| formula | symmetry | functional | result |
|---|---|---|---|
| AgYTe2 | R3m, #160 | rVV10 | conventional cell volume (hexagonal axes, 12 atoms) 430.6 Å³ |
| barium metavanadate | C222, #21 | HSE06 | conventional cell volume (54 atoms) 858.8 Å³ |
| AgAl5Se8 | F-43m, #216 | MACE-MPA-0+D3(BJ) (machine-learned potential) | conventional cell volume (Z = 4) 1198 Å³ |
| Na2SnS2Te | Imm2, #44 | r2SCAN | conventional cell volume 382.6 Å³; number of atoms in the cell 12 |